DFT results

| Crystal | Space group | Functional | Result |
|---|---|---|---|
| FeAuAl$_2$ | P4/mmm, #123 | r2SCAN meta-GGA | unit-cell volume (Z = 1) 56.88 Å³ |
| InGa$_5$ScP$_7$ | R3m, #160 | GGA-PBEsol | unit-cell volume (hexagonal axes, Z = 3) 905.5 Å³ |
| Eu$_2$AlSi$_6$ | C2/m, #12 | PBE+U | volume of the conventional unit cell (Z = 4) 738.0 Å³ |
| Rb$_3$YPu$_2$O$_9$ | P3m1, #156 | r2SCAN meta-GGA | unit cell volume (15 atoms) 238.5 Å³ |
| Na7TaO6 | R3 | OFR2 | unit-cell volume (hexagonal axes) 541.8 Å³; number of formula units Z 3 |
| LuTl$_3$ | Pm-3m, #221 | rSCAN | cell volume 103.0 Å³; number of formula units Z 1 |
| LaGa$_6$Si | P4/mmm, #123 | r2SCAN meta-GGA | volume of the conventional unit cell 157.8 Å³; number of atoms in the cell 8; volume per atom 19.72 Å³ |
| Ga$_2$TeS | P4/mmm, #123 | PET-OMAD-S (machine-learned potential) | cell volume 85.05 Å³; number of atoms in the cell 4 |
| Y$_3$Ag$_2$Ga | P4/mmm, #123 | GGA-PBEsol | unit cell volume 135.9 Å³; number of atoms in the cell 6 |
| InGaSSe | R3m | PET-MAD-S 1.6+D3(BJ) (machine-learned potential) | volume of the conventional unit cell (hexagonal axes) 302.9 Å³; number of formula units Z 3; volume per atom 25.24 Å³ |
| NaF | P63/mmc | r2SCAN meta-GGA | unit cell volume (Z = 4) 97.28 Å³ |
| Au$_8$Sn$_3$ | C2/m, #12 | r2SCAN meta-GGA | unit cell volume (22 atoms) 434.3 Å³; volume per atom 19.74 Å³ |
| Ta2NbAsSb2 | Amm2 | r2SCAN+D3(BJ) | cell volume V (Z = 2) 235.1 Å³ |
| Ba$_2$PbAsBi | Cmc2$_1$, #36 | GGA-PBEsol | volume of the unit cell (20 atoms) 755.4 Å³; volume per atom 37.77 Å³ |
| Sm$_4$MgCu | F-43m, #216 | r2SCAN meta-GGA | unit cell volume (96 atoms) 2747 Å³ |
| BaSrTi$_2$S$_6$ | P-6m2, #187 | PET-OMAD-S (machine-learned potential) | cell volume 213.6 Å³; number of atoms in the cell 10; volume per atom 21.36 Å³ |